First-principles data

Within r2SCAN+U, CoMn2SiO4 in Cm is found to have an average Bader volume of Co of 15.5 Å³, an average Bader volume of Mn of 12.2 Å³, an average Bader volume of Si of 2.8 Å³ and an average Bader volume of O of 13.8 Å³.
Nb2TaAl in P4/mmm was studied in DFT (r2SCAN), where its mean atomic volume equals 17 Å^3/atom.
Sc2MgCo2 in P4/m was studied in DFT (r2SCAN), where its ρλ along the worst axis equals 26.4 ×10⁻¹⁶ Ω m² and its transport spin polarisation equals 92 %.
Within r2SCAN+U, Sr5FeTi4O15 in C2/m is found to have a first-neighbor distance r(Fe–O) of 1.84 Å, a first-neighbor distance r(Ti–O) of 1.88 Å and a first-neighbor distance r(Sr–O) of 2.72 Å.
Within DFT (r2SCAN), Ni2IrPdAl4 in R-3m is found to have an ε″ (interband, 3 eV) of 10 and an ε″ (interband, 5 eV) of 6.8.
Within r2SCAN+rVV10 with HSE06 band edges, a C dopant on a N site (C_{N}) in α-TiNBr in Pmmn (remark: further charges may be stable) is found to have an ε(3+/−) − E_v of 0.88 eV and an E_c − ε(3+/−) of 0.72 eV.
Within DFT (r2SCAN), LaTiOSe2 in C2/m is found to have a V_zz(La) of 10.7 ×10²¹ V/m², a La quadrupolar asymmetry parameter η_Q of 0.14, a size of the La NMR quadrupolar coupling C_Q of 53.1 MHz, a highest NQR transition frequency for La of 11.3 MHz, a V_zz(O) of 0.50 ×10²¹ V/m² and an O quadrupolar asymmetry parameter η_Q of 0.70.
Within hybrid DFT (HSE06), BaSrMgTeO6 in F-43m is found to have a calculated minimum direct band gap of 4.18 eV, a calculated band gap in the presence of spin-orbit coupling of 4.18 eV and a calculated minimum direct band gap with spin-orbit coupling of 4.18 eV.